DFT results

- CdInPS (space group R3m, #160), uniaxially strained by -2.4% along [0001]: PBEsol0 calculated lowest direct bandgap 2.182 eV
- Cd4SSe2Te (space group P-4m2, #115): r2SCAN calculated lowest direct bandgap 0.932 eV
- C12H8O4S4 (space group C2221, #20), ε_biax = +2.4% in the (001) plane: sX-LDA calculated lowest direct bandgap 2.123 eV
- Al3Sc2In2N7 (space group I4/mmm), +0.75% biaxial strain in the (001) plane: HSE06 calculated lowest direct bandgap 1.899 eV
- Sr3CaBr8 (space group I4/mmm, #139), uniaxially strained by -1.5% along [001]: EV93 calculated lowest direct bandgap 4.684 eV
- Cd6SSe2Te3 (space group P3m1, #156): WC (remark: doubtful: the gap is so narrow that the bands may be crossed or inverted) calculated lowest direct bandgap 0.123 eV
- Cd2Zn3S3Se2 (space group Imm2), +2% biaxial strain in the (010) plane: TASK calculated lowest direct bandgap 2.542 eV
- Ga2Al2B3P7 (space group R3m, #160): PBEsol calculated lowest direct bandgap 0.725 eV
- Mg2ZnO3 (space group I4/mmm, #139): vdW-DF-cx calculated lowest direct bandgap 3.464 eV
- Na2SrSiO4 (space group I-42m, #121): GW (G0W0 from r²SCAN) calculated lowest direct bandgap 7.074 eV
- NbIrSn (space group F-43m), +0.8% biaxial strain in the (001) plane: HSE06 calculated lowest direct bandgap 1.756 eV
- PbCd3S3Te (space group R3m): HLE17 calculated lowest direct bandgap 1.828 eV
- Hg2Zn2S3Te(11-20) (space group P3m1, #156), 4.0 Å thick layer: HSE06 calculated lowest direct bandgap 2.924 eV
- Ag3CuSe2 (space group R32, #155), ε_biax = -0.5% in the (11-20) plane: HSE06 calculated lowest direct bandgap 0.767 eV, E(ε) − E(0) 0.298 meV per atom, mean in-plane stress σ∥ (positive = tensile) -0.436 GPa
- CSe2 (space group P42/mnm), at 3 GPa: HISS calculated lowest direct bandgap 2.619 eV
- InAlO3 (space group R3m, #160), ε_biax = -3.6% in the (11-20) plane: LDA calculated lowest direct bandgap 2.625 eV
- Tl3NbO4 (space group Imm2, #44), under an applied pressure of 4 GPa: RS-DDH calculated lowest direct bandgap 3.647 eV
- InGa4P2As3 (space group R3m, #160), ε_biax = +1.2% in the (0001) plane: HSE06 calculated lowest direct bandgap 1.260 eV, E(ε) − E(0) 3.400 meV per atom, mean in-plane stress σ∥ (positive = tensile) 1.938 GPa
- GeSiC2 (space group P-4m2, #115): LDA calculated lowest direct bandgap 1.829 eV
- In2H2O2SeS (space group Pm, #6): HSE06 calculated lowest direct bandgap 1.961 eV
- Al4ZrTi2O12 (space group R-3), +1.5% uniaxial strain along [11-20]: HSE06 calculated lowest direct bandgap 4.921 eV
- MgZn5S2Se4 (space group Cm), -1.5% uniaxial strain along [001]: HSE03 calculated lowest direct bandgap 2.587 eV
- Ga2Al2NP3 (space group Cm), (010) surface, 5.5 Å film: HISS calculated lowest direct bandgap 1.624 eV
- Ag8SF6 (space group R-3, #148): HSE06 calculated lowest direct bandgap 1.385 eV